Computed values

* Cs2PdC2 [P-3m1]: PET-MAD-S 1.6 (machine-learned potential) unit cell volume 146.8 Å³, number of atoms in the cell 5
* AgAu₂AlTe₄ [#121]: r2SCAN+rVV10 unit cell volume 477.1 Å³, number of atoms in the cell 16
* hcp Pd [P63/mmc]: PET-OMAD-S (machine-learned potential) unit cell volume (2 atoms) 29.20 Å³
* NaYS2 [R-3m]: r2SCAN meta-GGA unit cell volume (hexagonal axes, Z = 3) 271.0 Å³
* Sr₄LaTi₅O₁₅ [#12]: r2SCAN+rVV10 unit cell volume (Z = 2) 594.5 Å³
* wurtzite indium monophosphide: WC unit cell volume (4 atoms) 101.3 Å³
* Ca2RhPtN [P4/mmm]: r2SCAN meta-GGA unit cell volume 91.50 Å³, number of formula units Z 1
* Zn₂STe [#160]: DFT (PBEsol) unit cell volume (hexagonal axes, 12 atoms) 281.6 Å³
* TaRh₂Ni [#139]: DFT (PBEsol) unit cell volume 109.3 Å³, number of formula units Z 2
* TaW [#65]: SevenNet-l3i5 (machine-learned potential) unit cell volume 68.40 Å³, number of formula units Z 2
* Pb₄PSbBr₂ [#10]: DFT (PBEsol) unit cell volume (8 atoms) 244.2 Å³
* SnP3 [R-3m]: PET-OMAD-S (machine-learned potential) unit cell volume (hexagonal axes) 486.3 Å³, number of formula units Z 6
* Mn4P2S [I-4m2]: r2SCAN+rVV10 unit cell volume (Z = 2) 264.6 Å³, volume per atom 18.90 Å³
* NiTlSe [#12]: r2SCAN+rVV10 unit cell volume (Z = 4) 257.9 Å³
* SnHgZn₂S₄ [#121]: HSE06 hybrid DFT unit cell volume 390.9 Å³, number of formula units Z 2
* tetragonal lithium yttrium tetrafluoride: r2SCAN meta-GGA unit cell volume 285.4 Å³, number of formula units Z 4
* CsNbMoTe4 [Pbcm]: HSE06 hybrid DFT unit cell volume 912.8 Å³, number of atoms in the cell 28, volume per atom 32.60 Å³
* RbAgSbCl6 [P312]: r2SCAN+rVV10 unit cell volume 283.1 Å³, number of atoms in the cell 9, volume per atom 31.45 Å³
* AgTl₂TaO₄ [#8]: DFT (PBEsol) unit cell volume (16 atoms) 291.3 Å³
* 3R-calcium digermanide: PBEsol+D3 unit cell volume (hexagonal axes, 9 atoms) 207.0 Å³
* Hg₆Ga₂Se₉ [#118]: HSE06 hybrid DFT unit cell volume 961.9 Å³, number of atoms in the cell 34
* Y₄BSe₃ [#65]: r2SCAN meta-GGA unit cell volume (16 atoms) 369.6 Å³
* RbAgZnO₂ [#107]: BLYP unit cell volume (10 atoms) 209.2 Å³
* ZrHf₃O₈ [#12]: DFT (PBE) unit cell volume 690.4 Å³, number of formula units Z 4